Simulation summary

Within r2SCAN+U, ZnMn11O16 [C222] (remark: the magnetic order is undecided) is found to have a net moment of 5.00 μB/formula unit.
Within HSE, trigonal Mn$_2$SSe [P3m1] (remark: another spin order may be lower) is found to have a net moment of 10.00 μB/formula unit.
Within r2SCAN+rVV10, ilmenite-type CuVO$_3$ [R$\bar{3}$] is found to have a net moment of 0.00 μB/formula unit.
orthorhombic MgCo$_2$Sn$_2$ [Pmmn] was studied in r²SCAN, where its net moment equals 0.00 μB/formula unit.
cubic CsNa$_2$As [Fm$\bar{3}$m] was studied in r²SCAN, where its net moment equals 0.00 μB/formula unit.
rhombohedral CoPdNi$_2$ [R$\bar{3}$m] was studied in HSE (remark: doubtful: the cell isn't fully relaxed; another spin order may be lower), where its net moment equals 3.61 μB/formula unit.
Within r²SCAN, monoclinic B$_2$As [C2/m] is found to have a net moment of 0.00 μB/formula unit.
Within optB86b-vdW, orthorhombic LiOH·H$_2$O [Pmn2$_1$] is found to have a net moment of 0.00 μB/formula unit.